First-principles data

Within r2SCAN+rVV10 shifted to the HSE06 gap, monoclinic Rb2CaCd2S4 (C2/m) is found to have an index of refraction for c-polarized light (589 nm) of 2.15, a real part of the refractive index for E ∥ b at 589 nm of 2.19 and a n(589 nm) for E ⊥ bc of 2.22.

Bi3ScO6 (P21/c) was studied in r2SCAN meta-GGA, where its average partial charge on bismuth by Bader partitioning equals 1.89 e, its average partial charge on scandium by Bader partitioning equals 2.11 e and its average partial charge on oxygen by Bader partitioning equals -1.30 e.

Within r2SCAN meta-GGA, orthorhombic ordered FeAs0.5P0.5 (Pmc2_1) is found to have a bulk elastic modulus of 120 GPa.

Within r2SCAN meta-GGA, tetragonal ZrFe2P2 (I4/mmm) is found to have a shear modulus μ of 133 GPa, a Young's modulus E of 328 GPa, a Poisson's coefficient ν of 0.23, a crystallographic density Dx of 6.98 g/cc, a modulus of hydrostatic compression of 203 GPa and an elastic anisotropy (universal index) of 0.07.